- Na<sub>2</sub>YPuO<sub>6</sub> (sodium yttrium plutonium oxide) [R3, #146]: r²SCAN electron density of states mass 10 m_e, effective density of conduction states at 300 K 8.4e+20 per cm³, distance to the next conduction band of its spin 0.00 eV, hole mass 4.1 m_e, hole density of states mass 12 m_e, effective density of valence states at 300 K 1e+21 per cm³
- Tl<sub>4</sub>NpO<sub>5</sub> (thallium neptunium oxide) [I4/m, #87]: r²SCAN electron density of states mass 8.8 m_e, effective density of conduction states at 300 K 6.5e+20 per cm³, distance to the next conduction band of its spin 0.00 eV, hole mass 1.0 m_e, hole density of states mass 1.9 m_e, effective density of valence states at 300 K 6.5e+19 per cm³
- Ca<sub>11</sub>Si<sub>9</sub>As<sub>16</sub> [P1, #1]: r²SCAN electron density of states mass 1.4 m_e, effective density of conduction states at 300 K 4.2e+19 per cm³, distance to the next conduction band 0.02 eV, hole mass 3.6 m_e, hole density of states mass 4.7 m_e, effective density of valence states at 300 K 2.6e+20 per cm³
- Y<sub>2</sub>WO<sub>6</sub> (yttrium tungsten oxide) [P2<sub>1</sub>2<sub>1</sub>2<sub>1</sub>, #19]: r²SCAN electron density of states mass 11 m_e, effective density of conduction states at 300 K 9.1e+20 per cm³, distance to the next conduction band 0.00 eV, hole mass 15 m_e, hole density of states mass 19 m_e, effective density of valence states at 300 K 2.1e+21 per cm³
- MnCl<sub>4</sub> (manganese chloride) [P2/c, #13]: r2SCAN+U+rVV10 electron density of states mass 4.0 m_e, effective density of conduction states at 300 K 2e+20 per cm³, distance to the next conduction band of its spin 0.00 eV, distance to the conduction bottom of the other spin 1.82 eV, hole mass 3.1 m_e, hole density of states mass 3.4 m_e
- Ca<sub>2</sub>Mg(AsO<sub>4</sub>)<sub>2</sub>·2H<sub>2</sub>O [P2<sub>1</sub>/c, #14]: r²SCAN electron density of states mass 0.48 m_e, effective density of conduction states at 300 K 8.3e+18 per cm³, distance to the next conduction band 0.72 eV, hole mass 7.2 m_e, hole density of states mass 9.8 m_e, effective density of valence states at 300 K 7.7e+20 per cm³
- C<sub>10</sub>H<sub>22</sub>MgO<sub>2</sub> [C2/c, #15]: r2SCAN+rVV10 electron density of states mass 4.8 m_e, effective density of conduction states at 300 K 2.7e+20 per cm³, distance to the next conduction band 0.21 eV, hole mass 18 m_e, hole density of states mass 15 m_e, effective density of valence states at 300 K 1.4e+21 per cm³
- Ni<sub>5</sub>(SeO<sub>3</sub>)<sub>4</sub>Cl<sub>2</sub> [P-1, #2]: r2SCAN+U electron density of states mass 5.8 m_e, effective density of conduction states at 300 K 3.5e+20 per cm³, distance to the next conduction band of its spin 0.00 eV, distance to the conduction bottom of the other spin 0.42 eV, hole mass 23 m_e, hole density of states mass 8.4 m_e
- Cs<sub>2</sub>Pd<sub>3</sub>Po<sub>4</sub> [Fmmm, #69]: r2SCAN+rVV10 electron density of states mass 1.3 m_e, effective density of conduction states at 300 K 3.8e+19 per cm³, distance to the next conduction band 0.52 eV, hole mass 0.58 m_e, hole density of states mass 0.99 m_e, effective density of valence states at 300 K 2.5e+19 per cm³
- Cs<sub>2</sub>RbI<sub>3</sub> (cesium rubidium iodide) [P-3m1, #164]: r2SCAN+rVV10 electron density of states mass 0.35 m_e, effective density of conduction states at 300 K 5.1e+18 per cm³, distance to the next conduction band 1.07 eV, hole mass 2.8 m_e, hole density of states mass 5.4 m_e, effective density of valence states at 300 K 3.1e+20 per cm³
- K<sub>4</sub>CoIr<sub>3</sub>S<sub>8</sub> (potassium cobalt iridium sulfide) [R-3m, #166]: r²SCAN electron density of states mass 2.1 m_e, effective density of conduction states at 300 K 7.4e+19 per cm³, distance to the next conduction band 0.28 eV, hole mass 1.5 m_e, hole density of states mass 5.5 m_e, effective density of valence states at 300 K 3.2e+20 per cm³
- Tl<sub>2</sub>PbCuF<sub>6</sub> (thallium lead copper fluoride) [P-1, #2]: r²SCAN electron density of states mass 11 m_e, effective density of conduction states at 300 K 9.2e+20 per cm³, distance to the next conduction band of its spin 1.81 eV, hole mass 3.6 m_e, hole density of states mass 3.9 m_e, effective density of valence states at 300 K 2e+20 per cm³
- SrPdF<sub>6</sub> (strontium palladium fluoride) [R-3m, #166]: r²SCAN electron density of states mass 15 m_e, effective density of conduction states at 300 K 1.4e+21 per cm³, distance to the next conduction band 0.00 eV, hole mass 5.3 m_e, hole density of states mass 12 m_e, effective density of valence states at 300 K 1e+21 per cm³
- ordered CuTe₀.₅Se₀.₅S [Cmc2₁]: r²SCAN electron density of states mass 3.5 m_e, effective density of conduction states at 300 K 1.6e+20 per cm³, distance to the next conduction band 0.02 eV, hole mass 0.91 m_e, hole density of states mass 1.0 m_e, effective density of valence states at 300 K 2.6e+19 per cm³
- FrRbSeO<sub>3</sub> [P-3m1, #164]: r²SCAN electron density of states mass 3.1 m_e, effective density of conduction states at 300 K 1.4e+20 per cm³, distance to the next conduction band 0.19 eV, hole mass 3.3 m_e, hole density of states mass 7.8 m_e, effective density of valence states at 300 K 5.5e+20 per cm³
- C<sub>10</sub>H<sub>11</sub>ClN<sub>2</sub>OS [P-1, #2]: r2SCAN+rVV10 electron density of states mass 4.8 m_e, effective density of conduction states at 300 K 2.7e+20 per cm³, distance to the next conduction band 0.01 eV, hole mass 9.7 m_e, hole density of states mass 12 m_e, effective density of valence states at 300 K 9.8e+20 per cm³
- Ba<sub>3</sub>CeU<sub>2</sub>O<sub>9</sub> (barium cerium uranium oxide) [P3m1, #156]: r2SCAN+U electron density of states mass 4.7 m_e, effective density of conduction states at 300 K 2.6e+20 per cm³, distance to the next conduction band of its spin 0.00 eV, distance to the conduction bottom of the other spin 0.21 eV, hole density of states mass 21 m_e, effective density of valence states at 300 K 2.5e+21 per cm³
- Cs2KCeF6 [Fm-3m]: r2SCAN+U electron density of states mass 1.8 m_e, effective density of conduction states at 300 K 6e+19 per cm³, distance to the next conduction band of its spin 0.05 eV, distance to the conduction bottom of the other spin 0.02 eV, hole density of states mass 30 m_e, effective density of valence states at 300 K 4.2e+21 per cm³
- DyGaO3 [Pnma]: r²SCAN electron density of states mass 0.45 m_e, effective density of conduction states at 300 K 7.5e+18 per cm³, distance to the next conduction band 1.85 eV
- Cs<sub>2</sub>TaBr<sub>5</sub>Cl [I4mm, #107]: r2SCAN+rVV10 electron density of states mass 2.8 m_e, effective density of conduction states at 300 K 1.1e+20 per cm³, distance to the next conduction band of its spin 0.05 eV, hole mass 19 m_e, hole density of states mass 8.2 m_e, effective density of valence states at 300 K 5.9e+20 per cm³
- KCa<sub>2</sub>Ta<sub>3</sub>O<sub>10</sub> (potassium calcium tantalum oxide) [P4/mmm, #123]: r²SCAN electron density of states mass 0.89 m_e, effective density of conduction states at 300 K 2.1e+19 per cm³, distance to the next conduction band 0.24 eV, hole mass 3.4 m_e, hole density of states mass 9.5 m_e, effective density of valence states at 300 K 7.3e+20 per cm³
- TaV<sub>2</sub>MoO<sub>6</sub> (tantalum vanadium molybdenum oxide) [R3, #146]: r2SCAN+U electron density of states mass 11 m_e, effective density of conduction states at 300 K 9.1e+20 per cm³, distance to the next conduction band of its spin 0.00 eV, hole mass 33 m_e, hole density of states mass 15 m_e, effective density of valence states at 300 K 1.4e+21 per cm³
- K<sub>2</sub>GaAlTe<sub>4</sub> (potassium gallium aluminum telluride) [I-4, #82]: r2SCAN+rVV10 electron density of states mass 2.3 m_e, effective density of conduction states at 300 K 9e+19 per cm³, distance to the next conduction band 0.90 eV, hole mass 0.55 m_e, hole density of states mass 0.56 m_e, effective density of valence states at 300 K 1.1e+19 per cm³
- Ca<sub>2</sub>AgIrO<sub>6</sub> (calcium silver iridium oxide) [P1, #1]: r²SCAN electron density of states mass 3.4 m_e, effective density of conduction states at 300 K 1.6e+20 per cm³, distance to the next conduction band of its spin 0.23 eV, hole mass 2.8 m_e, hole density of states mass 2.9 m_e, effective density of valence states at 300 K 1.2e+20 per cm³
- K2GeP2 [Ibam]: r2SCAN+rVV10 electron density of states mass 1.9 m_e, effective density of conduction states at 300 K 6.4e+19 per cm³, distance to the next conduction band 0.14 eV, hole mass 1.3 m_e, hole density of states mass 1.9 m_e, effective density of valence states at 300 K 6.8e+19 per cm³
- triclinic Sr<sub>2</sub>V<sub>2</sub>O<sub>7</sub>: r²SCAN electron density of states mass 11 m_e, effective density of conduction states at 300 K 8.9e+20 per cm³, distance to the next conduction band 0.00 eV, hole mass 32 m_e, hole density of states mass 13 m_e, effective density of valence states at 300 K 1.1e+21 per cm³
- NaInSiF6 [P312]: r²SCAN electron density of states mass 2.1 m_e, effective density of conduction states at 300 K 7.6e+19 per cm³, distance to the next conduction band 1.04 eV, hole mass 2.0 m_e, hole density of states mass 2.9 m_e, effective density of valence states at 300 K 1.2e+20 per cm³
- C<sub>16</sub>H<sub>18</sub>Br<sub>2</sub>N<sub>2</sub>Zn [P2<sub>1</sub>/m, #11]: r2SCAN+rVV10 electron density of states mass 4.7 m_e, effective density of conduction states at 300 K 2.5e+20 per cm³, distance to the next conduction band 0.15 eV, hole mass 1.3 m_e, hole density of states mass 4.6 m_e, effective density of valence states at 300 K 2.5e+20 per cm³
- SrHfSi2O7 [C2]: r²SCAN electron density of states mass 0.54 m_e, effective density of conduction states at 300 K 9.8e+18 per cm³, distance to the next conduction band 0.27 eV, hole mass 3.8 m_e, hole density of states mass 4.4 m_e, effective density of valence states at 300 K 2.3e+20 per cm³
- Ca2LuRuO6 [C2/m]: r²SCAN electron density of states mass 2.0 m_e, effective density of conduction states at 300 K 7.3e+19 per cm³, distance to the next conduction band of its spin 0.31 eV, hole mass 4.4 m_e, hole density of states mass 5.8 m_e, effective density of valence states at 300 K 3.5e+20 per cm³
- Ni<sub>5</sub>Cr(PO<sub>4</sub>)<sub>6</sub> [R3, #146]: r2SCAN+U electron density of states mass 8.9 m_e, effective density of conduction states at 300 K 6.7e+20 per cm³, distance to the next conduction band of its spin 0.01 eV, hole mass 38 m_e, hole density of states mass 14 m_e, effective density of valence states at 300 K 1.2e+21 per cm³
- SrRh<sub>2</sub>O<sub>6</sub> (strontium rhodium oxide) [P-31m, #162]: r²SCAN electron density of states mass 5.3 m_e, effective density of conduction states at 300 K 3e+20 per cm³, distance to the next conduction band of its spin 0.00 eV, hole mass 3.2 m_e, hole density of states mass 6.3 m_e, effective density of valence states at 300 K 4e+20 per cm³